crystal, symmetry, method, result
Fe2TlO5, P-1, r²SCAN+U, unit cell volume 183.7 Å³; number of atoms in the cell 16
CuPt2Ti, I4/mmm, LDA, unit cell volume 109.3 Å³; number of formula units Z 2; volume per atom 13.66 Å³
PdAl2, Fm-3m, PBEsol, unit cell volume (12 atoms) 204.2 Å³
BIn2N3, P3m1, PBEsol, unit cell volume 73.46 Å³; number of atoms in the cell 6
Rh3Cr, Pm-3m, rVV10, unit cell volume (4 atoms) 55.75 Å³
Ni8Ti3Sc, R3m, PBEsol, "unit cell volume (hexagonal axes, Z = 3) 445.7 Å³; volume per atom 12.38 Å³"
AlGaPBi, Cc, LC-ωPBE, unit cell volume (Z = 4) 386.9 Å³
PdTa5, Cmmm, PBEsol, unit cell volume 204.8 Å³; number of atoms in the cell 12
BiTlPd6, P4/mmm, r2SCAN, unit cell volume 134.7 Å³; number of atoms in the cell 8
Ga5Ag12Sr2, R-3m, r2SCAN, unit cell volume (hexagonal axes) 1104 Å³; number of formula units Z 3; volume per atom 19.37 Å³
ReTcLa2Na4N8, C2, PBEsol, unit cell volume (Z = 2) 553.6 Å³
Au2PtPdCa4P4, Imm2, PBEsol, unit cell volume (24 atoms) 478.0 Å³; volume per atom 19.92 Å³
Zn2OSe, I-42d, TPSSh, unit cell volume 266.1 Å³; number of atoms in the cell 16
fluorite-type Sn2Pt, -, PET-OMAD-S (machine-learned potential), unit cell volume 268.2 Å³; number of atoms in the cell 12
Sc3Ni4As4, Immm, r2SCAN, unit cell volume 326.3 Å³; number of atoms in the cell 22
Co5Nb, Cmmm, PBEsol, unit cell volume 135.2 Å³; number of atoms in the cell 12; volume per atom 11.26 Å³
ruthenium (Ru), Im-3m, PBEsol, unit cell volume (2 atoms) 27.48 Å³
silver sulfide (Ag2S), Pn-3m, r²SCAN+rVV10, unit cell volume 154.0 Å³; number of atoms in the cell 6; volume per atom 25.66 Å³
AlIn6Sb7, R3m, r2SCAN, "unit cell volume (hexagonal axes, 42 atoms) 1444 Å³; volume per atom 34.38 Å³"
AgCd2GaO4, I-42m, r2SCAN, unit cell volume (Z = 2) 237.1 Å³; volume per atom 14.82 Å³
RhAgSe2, P-3m1, r²SCAN+rVV10, unit cell volume (Z = 1) 76.28 Å³
AlB3As4, R3m, HSE06, "unit cell volume (hexagonal axes, 24 atoms) 377.2 Å³"
HfZr2NbN4, P-6m2, r2SCAN, unit cell volume (Z = 1) 92.51 Å³; volume per atom 11.56 Å³
CsCl-type PtSc, -, r2SCAN, unit cell volume (2 atoms) 35.54 Å³